Simulation summary

formula; space group; theory; result
monoclinic BiInSr2O6; C2/m; PBEsol; "conventional cell volume 283.7 Å³; number of atoms in the cell 20"
monoclinic Be2AgCsF6; C2/c; r²SCAN; "conventional cell volume 585.6 Å³; number of atoms in the cell 40"
gamma-CsPbI3; Pnma; PET-MAD-S 1.6 (machine-learned potential); conventional cell volume (20 atoms) 922.2 Å³
ilmenite TiNiO3; R-3; AM05; "conventional cell volume (hexagonal axes) 293.7 Å³; number of atoms in the cell 30; volume per atom 9.790 Å³"
SrCdOsO4; I4mm; MACE-MPA-0 (machine-learned potential); "conventional cell volume 191.7 Å³; number of formula units Z 2; volume per atom 13.69 Å³"
orthorhombic TiZrTa2O8; Pmm2; MACE-MPA-0 (machine-learned potential); conventional cell volume (12 atoms) 130.6 Å³
orthorhombic PdCuLiO2; Cmcm; r²SCAN; conventional cell volume (Z = 4) 201.0 Å³
SrCuTeO6; P312; PBEsol; "conventional cell volume 121.9 Å³; number of formula units Z 1; volume per atom 13.54 Å³"
hexagonal HgGeN2; P-6m2; vdW-DF; "conventional cell volume 73.69 Å³; number of formula units Z 1"
monoclinic Al2Ga2NP3; Cm; PET-OMAD-S+D3(BJ) (machine-learned potential); conventional cell volume (Z = 2) 270.7 Å³
trigonal AlLiRbCsH6; P3m1; r²SCAN; "conventional cell volume 155.0 Å³; number of atoms in the cell 10"
rhombohedral ScLu3O6; R-3; r²SCAN; "conventional cell volume (hexagonal axes) 802.2 Å³; number of formula units Z 6"
rhombohedral BiRh4Sc3; R-3m; r²SCAN; "conventional cell volume (hexagonal axes, Z = 3) 410.6 Å³; volume per atom 17.11 Å³"
orthorhombic Al2AgNaF8; Amm2; r²SCAN; conventional cell volume (24 atoms) 294.5 Å³
rhombohedral InBiTe2; R3m; PBEsol; "conventional cell volume (hexagonal axes, 12 atoms) 397.7 Å³; volume per atom 33.14 Å³"
trigonal AlInPbCl6; P312; r²SCAN+rVV10; "conventional cell volume (9 atoms) 264.2 Å³; volume per atom 29.36 Å³"
rhombohedral AlNi2Sr; R-3m; SCAN+rVV10; conventional cell volume (hexagonal axes, Z = 3) 231.3 Å³
cubic PdLaH3; Pm-3m; r²SCAN; conventional cell volume (Z = 1) 56.55 Å³
post-perovskite PtCaO3; -; r²SCANh; conventional cell volume (20 atoms) 226.2 Å³
Al2Ga3Y3O12 garnet; -; r²SCAN; "conventional cell volume 1797 Å³; number of formula units Z 8"
demicheleite-(Br) (BiSBr); -; HSE06+D3; "conventional cell volume 310.1 Å³; number of atoms in the cell 12; volume per atom 25.84 Å³"
AgZn2; P63/mmc; LDA; conventional cell volume (12 atoms) 170.0 Å³
KNa2SbSeS3; Cm; PET-OMAD-S+D3(BJ) (machine-learned potential); "conventional cell volume 374.9 Å³; number of formula units Z 2"
rhombohedral DyBO3; R-3c; r²SCAN; "conventional cell volume (hexagonal axes) 355.8 Å³; number of atoms in the cell 30"